Within r2SCAN with spin–orbit coupling, holes in the valence band of rhombohedral SrZrN2 [R-3m, no. 166] (remark: The undoped crystal's own electrons and holes change the coefficient by 10 μV/K or more up to 10¹⁸ per cm³ at 600 K and up to 10¹⁹ at 900 K, and the second set's often at heavier doping and lower temperature too. Those values, of which some even have their sign reversed, hang on the gap, and on giving electrons and holes the same relaxation time. r2SCAN usually makes a gap too narrow. HSE06 gives these bands a gap of 1.15 eV) is found to have a peak τ-scaled power factor σS²/τ at 300 K under the constraint abs(S) ≥ 100 μV K⁻¹ of 6.6 ×10¹⁰ W/(m K² s).
Electrons in MgZnSi2As4 [I-4] was studied in HSE06 with spin–orbit coupling, where its peak τ-scaled power factor σS²/τ at 300 K equals 14 ×10¹⁰ W/(m K² s), its peak τ-scaled power factor σS²/τ at 600 K equals 43 ×10¹⁰ W/(m K² s) and its peak τ-scaled power factor σS²/τ at 900 K equals 81 ×10¹⁰ W/(m K² s).
Within r2SCAN with spin–orbit coupling, electron carriers in rhombohedral ScI3 [R-3, no. 148] is found to have a peak τ-scaled power factor σS²/τ at 300 K of 18 ×10¹⁰ W/(m K² s), a peak τ-scaled power factor σS²/τ at 600 K of 22 ×10¹⁰ W/(m K² s) and a peak τ-scaled power factor σS²/τ at 900 K of 20 ×10¹⁰ W/(m K² s).
Within HSE06 with spin–orbit coupling, holes in the valence band of cubic TaMnCoAl [F-43m, no. 216] is found to have a peak τ-scaled power factor σS²/τ at 300 K under the constraint abs(S) ≥ 100 μV K⁻¹ of 10 ×10¹⁰ W/(m K² s).
Within r2SCAN with spin–orbit coupling, holes in the valence band of tetragonal CdZnSe2 [P-4m2, no. 115] is found to have a peak τ-scaled power factor σS²/τ at 300 K under the constraint abs(S) ≥ 100 μV K⁻¹ of 6.8 ×10¹⁰ W/(m K² s) and a peak τ-scaled power factor σS²/τ at 600 K under the constraint abs(S) ≥ 100 μV K⁻¹ of 23 ×10¹⁰ W/(m K² s).
Within r2SCAN with spin–orbit coupling, holes in the valence band of monoclinic CaAlSiN3 [P2_1, no. 4] is found to have a peak τ-scaled power factor σS²/τ at 300 K of 10 ×10¹⁰ W/(m K² s), a peak τ-scaled power factor σS²/τ at 600 K of 23 ×10¹⁰ W/(m K² s) and a peak τ-scaled power factor σS²/τ at 900 K of 34 ×10¹⁰ W/(m K² s).
Within HSE06 with spin–orbit coupling, holes in the valence band of ilmenite-type LiAsO3 [R-3, no. 148] is found to have a peak τ-scaled power factor σS²/τ at 300 K of 26 ×10¹⁰ W/(m K² s), a peak τ-scaled power factor σS²/τ at 600 K of 34 ×10¹⁰ W/(m K² s) and a peak τ-scaled power factor σS²/τ at 900 K of 32 ×10¹⁰ W/(m K² s).
Holes in the valence band of trigonal K2PdF6 [P-3m1, no. 164] was studied in HSE06 with spin–orbit coupling (remark: The holes are so heavy that they may hop rather than move in bands, which the calculation assumes), where its peak τ-scaled power factor σS²/τ at 300 K equals 11 ×10¹⁰ W/(m K² s), its peak τ-scaled power factor σS²/τ at 600 K equals 9.6 ×10¹⁰ W/(m K² s) and its peak τ-scaled power factor σS²/τ at 900 K equals 8.9 ×10¹⁰ W/(m K² s).
Within r2SCAN with spin–orbit coupling, holes in the valence band of trigonal GeSiO4 [P3_121, no. 152] (remark: The holes are so heavy that they may hop rather than move in bands, which the calculation assumes) is found to have a peak τ-scaled power factor σS²/τ at 600 K of 12 ×10¹⁰ W/(m K² s) and a peak τ-scaled power factor σS²/τ at 900 K of 12 ×10¹⁰ W/(m K² s).
Holes in the valence band of cubic Cd3BeSe4 [P-43m, no. 215] was studied in HSE06 with spin–orbit coupling, where its peak τ-scaled power factor σS²/τ at 300 K under the constraint abs(S) ≥ 100 μV K⁻¹ equals 9.8 ×10¹⁰ W/(m K² s).
Electrons in NaMgH3 [Pnma] was studied in HSE06 with spin–orbit coupling, where its peak τ-scaled power factor σS²/τ at 300 K under the constraint abs(S) ≥ 100 μV K⁻¹ equals 5.1 ×10¹⁰ W/(m K² s).
Electron carriers in orthorhombic Ba2OI2 [Ibam, no. 72] was studied in r2SCAN with spin–orbit coupling, where its peak τ-scaled power factor σS²/τ at 300 K equals 3.2 ×10¹⁰ W/(m K² s), its peak τ-scaled power factor σS²/τ at 600 K equals 8.8 ×10¹⁰ W/(m K² s) and its peak τ-scaled power factor σS²/τ at 900 K equals 16 ×10¹⁰ W/(m K² s).